Calculated properties

Within r2SCAN meta-GGA, AuSn on AlN(000-1) is found to have a γ_int of 1.70 J m⁻².
AgAuHfIn (space group F-43m) was studied in r2SCAN meta-GGA (remark: metallic, and in good metals electrons carry most of the heat), where its Pugh's ratio B/G equals 4.84, its longitudinal elastic wave velocity (vl) equals 3.61 km/s, its sound velocity vT (shear mode) equals 1.45 km/s, its average acoustic velocity equals 1.65 km/s, its characteristic Debye temperature Θ equals 184 K and its minimum lattice thermal conductivity equals 0.51 W/(m K).
Within r2SCAN+rVV10, Cu3NbSe2Te2 (space group Cmm2) is found to have a linear pressure coefficient of Eg of -29.2 meV/GPa, a calculated ∂Eg/∂(ln V) of 1.17 eV, a calculated rate of change of the minimum vertical gap with the natural logarithm of volume of 1.73 eV and a bulk modulus of 40.1 GPa.
SrBi2O4(100) on top of zinc-blende BN(100), coincidence cell 2 was studied in r2SCAN+rVV10, where its interface separation energy equals 1.94 J m⁻², its shortest nearest-neighbour distance across the interface equals 1.36 Å and its interface dipole equals -2.56 eV.
Within r2SCAN meta-GGA, Zr2Ti2Zn (space group C2/c) is found to have an elastic stiffness constant C46 of 5.2 GPa.
GaTa2Zr (space group Cmcm) was studied in r2SCAN meta-GGA, where its n(Ga 4p) per atom summed over filled states equals 2.5 and its Ga 4p-band center vs. EF (occupied states) equals -2.18 eV.
Within r2SCAN+rVV10, Ba2ZrO4(001) on top of monoclinic Ga2O3(100) is found to have an interface separation energy of 0.927 J m⁻², a shortest nearest-neighbour distance across the interface of 1.95 Å and an interface dipole of -2.34 eV.
Within r2SCAN meta-GGA, PdSe (space group P42/mmc) is found to have an elastic stiffness constant C11 of 120 GPa, an elastic stiffness constant C12 of 44.9 GPa, an elastic stiffness constant C13 of 89.5 GPa, an elastic stiffness constant C33 of 195 GPa, an elastic stiffness constant C44 of 7.9 GPa and an elastic stiffness constant C66 of 4.7 GPa.
Within r2SCAN meta-GGA, B3O6Tb (space group Pbcn) is found to have a lattice vibrational free energy at 50 K of 113 meV per atom, a lattice vibrational free energy at 100 K of 112 meV per atom, a lattice vibrational free energy at 200 K of 106 meV per atom, a lattice vibrational free energy at 298 K of 96 meV per atom, a lattice vibrational free energy at 600 K of 35 meV per atom and a lattice vibrational free energy at 1000 K of -94 meV per atom.
Within r2SCAN+D4, ordered Ba0.5Sr0.5O2 (space group Cmmm) (+0.5% biaxial strain in the (100) plane) is found to have a volume of 15.4 Å^3/atom.
Within r2SCAN+rVV10, MnPo3Th (space group Cmcm) is found to have a volume of 32.0 Å^3/atom.
Within r2SCAN meta-GGA, F6FrGaMg (space group Imma) is found to have a mean Bader atomic volume of francium of 39.5 Å3, a mean Bader atomic volume of magnesium of 4.5 Å3, a mean Bader atomic volume of gallium of 6.4 Å3 and a mean Bader atomic volume of fluorine of 14.3 Å3.
CaLi2NiS3 (space group R3m) was studied in HSE06 hybrid DFT, where its calculated minimum direct band gap equals 3.10 eV.
Within r2SCAN+U, InMoO4 (space group Cmmm) (at 300 K) is found to have a median vg of heat-carrying phonons along the direction of lowest κ of 2.7 km/s and a τ_median of heat carriers along the axis of smallest κ of 6.5 ps.
BaSi4O9 (space group P321) was studied in r2SCAN meta-GGA, where its rms vibrational amplitude of barium along a single axis at T = 0 K equals 0.038 Å, its rms vibrational amplitude of silicon along a single axis at T = 0 K equals 0.039 Å and its rms vibrational amplitude of oxygen along a single axis at T = 0 K equals 0.052 Å.
InNi6Ta (space group P4/mmm) was studied in r2SCAN meta-GGA, where its n(In 5p) per atom summed over filled states equals 2.5 and its In 5p-band center vs. EF (occupied states) equals -4.19 eV.
Within r2SCAN+rVV10, AlSiPOx glass (Al:Si:P = 58:25:17) (remark: a learned potential made the glass) is found to have a mass density of 2.651 g/cm^3, a Young's modulus (Y) of 92.695 GPa, an average cation coordination of 4.243, a bond length averaged over all bonds of 1.710 Å and a per-atom formation energy of -2.971 eV atom⁻¹.
Within r2SCAN+rVV10, ZnSiOx glass (Zn:Si = 75:25) (remark: a learned potential made the glass; this method failed its lab check; its conductivities tend to be low) is found to have a κ at 300 K in the Allen-Feldman model of 0.679 W/(m K) and an α(300 K) of 0.273 mm²/s.
BiGeS3Tl (space group P21/m) was studied in r2SCAN+rVV10, where its shortest Ge–S bond length equals 2.37 Å, its shortest Bi–S bond length equals 2.76 Å and its shortest Tl–S bond length equals 3.02 Å.
BiSe2 (space group C2/m) was studied in r2SCAN+rVV10, where its G equals 15.2 GPa, its Young's modulus (Y) equals 39.2 GPa, its Poisson ratio (ν) equals 0.29, its ρ equals 7.29 g/cm^3, its bulk modulus equals 28.8 GPa and its universal anisotropic index equals 2.4.
BaB2SiO6 (space group R-3) was studied in HSE06 hybrid DFT, where its calculated smallest direct gap equals 6.707 eV.
AgGa2Pd8 (space group C2/m) was studied in r2SCAN meta-GGA, where its formation energy from the elements equals -0.33 eV atom⁻¹.
Ag2SeTe3Y2 (space group Cm) was studied in r2SCAN+rVV10, where its root mean square displacement (RMSD) of Ag along the crystallographic a axis at 298 K equals 0.148 Å, its root-mean-square displacement of silver atoms along b at 298 K equals 0.172 Å, its u_rms of Ag along c at 298 K equals 0.178 Å, its root mean square displacement (RMSD) of Y along the crystallographic a axis at 298 K equals 0.111 Å, its root-mean-square displacement of yttrium atoms along b at 298 K equals 0.104 Å and its u_rms of Y along c at 298 K equals 0.107 Å.
Within r2SCAN meta-GGA, Ag7Al2 (space group P-3m1) is found to have an optical absorption per unit volume of a small spherical particle in water between 400 and 700 nm of 31 μm²/μm³ and an optical absorption per unit volume of a small spherical particle in water between 700 and 1350 nm of 0.66 μm²/μm³.